{"formula": "Y2ZnSn", "sg": "P21/m", "xc": "r²SCAN", "Vzz at the Zn nucleus [×10²¹ V/m²]": 1.82, "EFG asymmetry parameter η at the Zn site": 0.73, "magnitude of e²qQ/h at the Zn site [MHz]": 5.37, "frequency of the uppermost Zn NQR line [MHz]": 1.48, "Vzz at the Sn nucleus [×10²¹ V/m²]": 3.04, "EFG asymmetry parameter η at the Sn site": 0.85}
{"formula": "Y2MoO6", "sg": "C2/c", "xc": "r2SCAN with independent particles and HSE06's gap, at long wavelengths", "independent-particle birefringence Δn in the long-wavelength limit": 0.094, "independent-particle refractive index in the long-wavelength limit": 2.10}